Ga2PtPdCa (P4/nmm) | DFT (r2SCAN) | N(EF) with SOC: 0.51 per eV per atom
Ti4C2SbTe (P-6m2) | rVV10 | formation energy per atom: -0.7 eV per atom
NbSi4C5 (R3m) | MACE-MPA-0 (machine-learned potential) | Voigt–Reuss–Hill shear modulus: 103.2 GPa | VRH-averaged elastic modulus E: 263.2 GPa | single-crystal elastic constant C11: 360.2 GPa | single-crystal elastic constant C12: 124.7 GPa | single-crystal elastic constant C13: 105.0 GPa | single-crystal elastic constant C33: 364.8 GPa
ordered Mg0.75Zn0.25O (Pm-3m) | DFT (r2SCAN) | optical dielectric constant calculated with r2SCAN: 3.43
amorphous Al66B23Si11 oxide | r2SCAN+rVV10 (remark: a learned potential made the glass) | density: 2.817 g cm⁻³ | Young's modulus: 119.013 GPa | average coordination number of the cations: 4.188 | average bond length: 1.716 Å | ΔEf: -3.016 eV per atom
K2Ge3As3 (Pnnm) | r2SCAN+rVV10 | effective mass of electrons along the crystallographic c axis: 0.62 m0 | effective mass of electrons along the crystallographic a axis: 2.4 m0 | b-axis electron effective mass: 2.6 m0
AgZn2AlS4 (I-42m) | DFT (r2SCAN) | mean Ag on-site force constant: 56 N/m | mean Zn on-site force constant: 101 N/m | mean Al on-site force constant: 209 N/m | mean S on-site force constant: 156 N/m
ordered PbSe0.75Te0.25 (P4mm) | rev-vdW-DF2 | formation energy per atom: -0.5 eV per atom
Tl2MnPdBr6 (C2/m) | r2SCAN+U+rVV10 | site-averaged Mn spin moment (incl. induced contributions): 5 μ_B
IrFe (Pnma) | DFT (r2SCAN) | DOS at the Fermi level: 0.76 per eV per atom
TiMo2Te6 (C2/m) | r2SCAN+rVV10 | unscreened Drude plasma frequency ħω_p: 1.87 eV | minimum principal-axis bare plasma energy ħω_p,min: 1.26 eV | energy of the lowest-lying plasmon: 18.41 eV | total solar absorptance of an opaque surface: 59 % | luminous transmittance of a 10 nm thick film: 34 % | spectral width of the indefinite-permittivity range: 0.00 eV
zinc-blende BeSe (F-43m) | a model fitted to full electron-phonon transport (PBEsol, on bands fitted to HSE06's, with spin-orbit coupling) | maximum p-type power factor (direction-averaged, from a model fitted to full matrix elements): 30 μW/(cm K²)
Ti2Co2Rh2ZnAl (P-4m2) | DFT (r2SCAN) | second-order elastic constant C11: 313 GPa | second-order elastic constant C12: 90.8 GPa | second-order elastic constant C13: 154 GPa | second-order elastic constant C33: 249 GPa | second-order elastic constant C44: 114 GPa | second-order elastic constant C66: 48.8 GPa
ZnLiAsO4 (Pnma) | DFT (r2SCAN) | formation energy per atom: -1.7 eV per atom
Ba2InGa (P4/mmm) | DFT (r2SCAN) | intraband plasma frequency: 0.63 eV | root-mean-square Fermi velocity: 3.36 ×10⁵ m/s | electrical resistivity times electron MFP: 462 ×10⁻¹⁶ Ω m² | lowest Drude plasma frequency: 0.63 eV | largest principal value of ωp: 0.64 eV | ρ × λ (best axis): 452 ×10⁻¹⁶ Ω m²
ordered ZrNiGe0.75Si0.25 (P-43m) | hybrid DFT (HSE06) | calculated energy band gap: 0.9 eV